Within DFT-r2SCAN, LiGaSi (F-43m) (remark: without LO-TO splitting) is found to have a top zone-centre optical mode of 330 1/cm.
Within r2SCAN+U, MgTi11O20 (Pm) is found to have a magnetic moment of 0.0 μB/atom.
Within DFT-r2SCAN, the neutral Au vacancy (V_Au) in LaAuOS (Cmme) (32-atom supercell) is found to have a maximum host-atom displacement of 0.113 Å.
Within DFT-r2SCAN, K2PbO2 (P-1) is found to have a shear modulus G of 13.2 GPa, an E-modulus of 33.5 GPa, a ν of 0.27, a density ρ of 4.69 g/cm^3, a bulk modulus B of 23.4 GPa and a universal elastic anisotropy (AU) of 0.44.
Within DFT-r2SCAN, HfTa3Ni2 (Fmm2) is found to have an imaginary part of the interband dielectric function at 3 eV of 16 and an imaginary part of the interband dielectric function at 5 eV of 11.
CsLuSe2 (R-3m) (at 300 K) was studied in r2SCAN+rVV10, where its lattice thermal conductivity along the a axis within a single 100 nm grain equals 2.4 W m⁻¹ K⁻¹, its b-axis κph within one 100 nm crystallite equals 2.4 W m⁻¹ K⁻¹ and its lattice thermal conductivity κL of an individual 100 nm crystallite along the c axis equals 1.7 W m⁻¹ K⁻¹.
MgMn5Ti(PO4)6 (P1) was studied in r2SCAN+U, where its mean atoms-in-molecules (AIM) basin volume for Mg equals 5.0 Å^3, its mean atoms-in-molecules (AIM) basin volume for Mn equals 10.1 Å^3, its mean atoms-in-molecules (AIM) basin volume for Ti equals 6.7 Å^3, its mean atoms-in-molecules (AIM) basin volume for P equals 2.8 Å^3 and its mean atoms-in-molecules (AIM) basin volume for O equals 15.5 Å^3.
A F dopant on a Se site (F_Se) in ordered W0.875Mo0.125Se2 (P-6m2) (defect on 6n (0.5, 0.5, 0.37), at its most favourable allowed chemical potentials) was studied in r2SCAN+rVV10 with HSE06 band edges, where its ΔEf(q = +1) with the Fermi energy at the VBM equals 1.15 eV, its ΔEf(q = 0) with the Fermi energy at the VBM equals 1.75 eV and its ΔEf(q = -1) with the Fermi energy at the VBM equals 3.16 eV.